Calculated properties

At the PET-MAD-S 1.6 (machine-learned potential) level, chalcopyrite CuInS2 (I-42d) shows a cell volume V of 339.4 Å³, a number of atoms in the cell of 16 and a volume per atom of 21.21 Å³.
At the PBE+D3(BJ) level, rhombohedral Mg2CaHgO4 (R3m, no. 160) shows a unit cell volume (hexagonal axes, Z = 3) of 280.7 Å³ and a volume per atom of 11.70 Å³.
At the LDA level, tetragonal Ti2CS2 (I4/mmm, no. 139) shows a volume of the conventional unit cell of 161.4 Å³ and a number of atoms in the cell of 10.
According to HSE06, KLiF2 (C2/m) has a cell volume V of 352.4 Å³ and a number of formula units Z of 6.
At the r2SCAN+rVV10 level, monoclinic Cd2Si2BiAs3 (C2, no. 5) shows a unit cell volume (Z = 2) of 411.7 Å³.
According to HSE06, tetragonal CrRh (P4/mmm, no. 123) has a volume of the unit cell (Z = 1) of 24.78 Å³.
According to r²SCAN, orthorhombic Ca3InP3 (Pnma, no. 62) has a cell volume V of 675.6 Å³ and a number of atoms in the cell of 28.
According to r2SCAN+rVV10, monoclinic RuBr3 (ruthenium(III) bromide) (C2/m, no. 12) has a cell volume V (Z = 4) of 412.7 Å³.
According to MACE-MPA-0 (machine-learned potential), trigonal Li2Ca2Mg2O5 (P-3m1, no. 164) has a unit cell volume of 120.7 Å³ and a number of formula units Z of 1.
According to PBEsol, Ti2HfNbRu4 (P4/mmm) has a conventional cell volume of 120.7 Å³ and a number of formula units Z of 1.
At the PBEsol level, cubic MgZn3S4 (P-43m, no. 215) shows a unit cell volume of 160.2 Å³ and a number of formula units Z of 1.
According to r²SCAN, rhombohedral Cd3ZnS2Te2 (R3m, no. 160) has a unit cell volume (hexagonal axes) of 682.2 Å³ and a number of atoms in the cell of 24.